First-principles data

rhombohedral Na2Li2SrP2 [R-3m, #166] | DFT-PBEsol | energy of formation -0.68 eV/atom